Simulation summary

CuHgBe2GaTe5 (C2221), interstitial H
functional: the study of a defect in HSE06 (with r2SCAN+rVV10's lattice and size correction)
donor level below the CBM (HSE06): 1.09 eV
HSE06 acceptor ionisation energy of the defect, measured from the top of the valence band: 0.37 eV
deepest defect transition level measured from the nearer of the VBM and CBM (HSE06): 0.37 eV
HSE06 defect formation energy of interstitial hydrogen in the +1 charge state (Fermi level at the VBM, H₂ gas reservoir): 1.48 eV